DFT (r2SCAN) gives cubic TmZn [#221] a nearest neighbours (Tm–Zn) of 3.02 Å. r2SCAN+U predicts that SrMgNiF6 [P-31c] has a nearest neighbours (Mg–F) of 1.98 Å, a nearest neighbours (Ni–F) of 2.01 Å and a nearest neighbours (Sr–F) of 2.44 Å. r2SCAN+U gives CdNpO4 [Cmmm] a nearest neighbours (Np–O) of 1.92 Å and a nearest neighbours (Cd–O) of 2.25 Å. DFT (r2SCAN) predicts that NbPd4Au [C2/m] has a nearest neighbours (Pd–Pd) of 2.75 Å, a nearest neighbours (Nb–Pd) of 2.78 Å and a nearest neighbours (Pd–Au) of 2.79 Å. DFT (r2SCAN) gives tetragonal Co₂Ga₂Ir₂MnTi [#115] a nearest neighbours (Co–Ga) of 2.56 Å, a nearest neighbours (Mn–Co) of 2.56 Å, a nearest neighbours (Ir–Ga) of 2.57 Å, a nearest neighbours (Mn–Ir) of 2.57 Å and a nearest neighbours (Ti–Ir) of 2.58 Å. DFT (r2SCAN) predicts that orthorhombic CoNiSc₃ [#59] has a nearest neighbours (Co–Ni) of 2.31 Å and a nearest neighbours (Sc–Ni) of 2.61 Å. DFT (r2SCAN) predicts that monoclinic Mo₂Nb₄Ta₃ [#12] has a nearest neighbours (Ta–Mo) of 2.76 Å, a nearest neighbours (Nb–Mo) of 2.77 Å, a nearest neighbours (Nb–Nb) of 2.80 Å and a nearest neighbours (Ta–Nb) of 2.83 Å. DFT (r2SCAN) gives tetragonal As₂CuSr [#139] a nearest neighbours (Cu–As) of 2.45 Å, a nearest neighbours (As–As) of 2.78 Å and a nearest neighbours (Sr–As) of 3.16 Å. DFT (r2SCAN) gives tetragonal AuNi₂Pd₃ [#123] a nearest neighbours (Ni–Pd) of 2.57 Å and a nearest neighbours (Au–Au) of 2.77 Å. DFT (r2SCAN) predicts that tetragonal In₂LaY [#123] has a nearest neighbours (La–In) of 3.35 Å and a nearest neighbours (Y–In) of 3.35 Å. DFT (r2SCAN) gives rhombohedral YCmO₄ [#166] a nearest neighbours (Cm–O) of 2.19 Å and a nearest neighbours (Y–O) of 2.36 Å. DFT (r2SCAN) gives K2CrO4 [Pnma] a nearest neighbours (Cr–O) of 1.64 Å and a nearest neighbours (K–O) of 2.68 Å. DFT (r2SCAN) predicts that Tl2MgF8 [C2/m] has a nearest neighbours (Mg–F) of 1.92 Å and a nearest neighbours (Tl–F) of 2.08 Å. DFT (r2SCAN) predicts that monoclinic F₈MgZn₃ [#8] has a nearest neighbours (Mg–F) of 1.88 Å and a nearest neighbours (Zn–F) of 1.89 Å. DFT (r2SCAN) predicts that Mg3Au2Zn4 [C2/m] has a nearest neighbours (Zn–Zn) of 2.45 Å, a nearest neighbours (Au–Zn) of 2.59 Å and a nearest neighbours (Mg–Au) of 2.78 Å. DFT (r2SCAN) predicts that orthorhombic Al₅Fe₄Zn [#47] has a nearest neighbours (Fe–Al) of 2.53 Å and a nearest neighbours (Zn–Al) of 2.65 Å.